Calculated properties

Crystal	Symmetry	Theory	Result
ZnCd$_3$S$_2$Se$_2$	Cm	vdW-DF2	unit-cell volume 454.3 Å³; number of formula units Z 2; volume per atom 28.39 Å³
MgGaAlS3Te	P1	HSE06	unit-cell volume (Z = 1) 173.9 Å³
C$_{10}$H$_{10}$Br$_4$N$_2$Pt	C2/m	r2SCAN+D3(BJ)	unit-cell volume 673.9 Å³; number of atoms in the cell 54
Ir2Ni12CuAg	Cmmm	SevenNet-0 (machine-learned potential)	unit-cell volume 378.9 Å³; number of formula units Z 2
CdZnGe$_2$P$_4$	I$\bar{4}$	r²SCAN	unit-cell volume 338.6 Å³; number of formula units Z 2; volume per atom 21.16 Å³
Ra$_4$S$_3$O	C2/m	r2SCAN+D4	unit-cell volume (16 atoms) 508.5 Å³
In$_3$AlNAs$_3$	P3m1	WC	unit-cell volume 190.5 Å³; number of formula units Z 1
LaLuGeN2O2	P3m1	GGA-PBEsol	unit-cell volume 113.4 Å³; number of formula units Z 1
Ba24Nb15O60(SeO4)	R3m	r²SCAN	unit-cell volume (hexagonal axes) 5423 Å³; number of formula units Z 3
MgTaRuCu	P4/nmm	GGA-PBEsol	unit-cell volume 123.3 Å³; number of formula units Z 2; volume per atom 15.41 Å³
CdSnAsSb	Cc	GGA-PBEsol	unit-cell volume 495.3 Å³; number of formula units Z 4
BaScSnF	P4/nmm	LDA	unit-cell volume 204.8 Å³; number of atoms in the cell 8